formula  symmetry  case  theory  remark  result
Ba3Au2  P-3m1  -  r2SCAN  -  electrons per atom (filled shells, Ba 5p) 6.0; band centre from the Fermi level (filled shells, Ba 5p) -14.53 eV; electrons per atom (filled shells, Au 5d) 9.8; band centre from the Fermi level (filled shells, Au 5d) -4.68 eV
WCrSi$_4$  P4/mmm, No. 123  -  r2SCAN  -  calculated band gap with spin-orbit coupling 0.00 eV
AuGa  P$\bar{6}$m2, No. 187  -  r2SCAN  -  density of states within about 0.2 eV of the Fermi level 0.276 states/eV per atom; mean Fermi velocity 11.77 10⁵ m/s
ordered CdTe$_{0.75}$S$_{0.25}$  Pmm2, No. 25  tellurium vacancy, site 1c at 0.5 0 0.27, in the growth that favours it most  r²SCAN+rVV10 with HSE06 band edges  further charges may be stable  formation energy with Fermi level at valence band top (charge +2) 0.13 eV; formation energy with Fermi level at valence band top (charge 0) 1.74 eV